Calculated properties

ferroelectric LiNbO3 (space group #161) was studied in MACE-MPA-0+D3(BJ) (machine-learned potential), where its unit cell volume (hexagonal axes, Z = 6) equals 324.4 Å³.

InSbTe2Se (space group #11) was studied in SCAN+rVV10, where its cell volume (Z = 2) equals 337.8 Å³.

Cd4ZnS2Se3 (space group #44) was studied in DFT (PBEsol), where its conventional cell volume (20 atoms) equals 508.5 Å³.

Within DFT (PBEsol), BaLaAuGa (space group #216) is found to have a unit-cell volume of 449.1 Å³, a number of formula units Z of 4 and a volume per atom of 28.07 Å³.

Ra2Nb5O9 (space group #123) was studied in r2SCAN meta-GGA, where its unit cell volume (16 atoms) equals 218.6 Å³ and its volume per atom equals 13.66 Å³.

Within r2SCAN meta-GGA, SrCa2SnO (space group #123) is found to have a unit cell volume (5 atoms) of 120.2 Å³.

Within DFT (PBE), ZrTiSi4 (space group #22) is found to have a unit cell volume of 372.2 Å³ and a number of atoms in the cell of 24.

Within r2SCAN meta-GGA, TiBiSb (space group #69) is found to have a unit cell volume (Z = 8) of 550.8 Å³.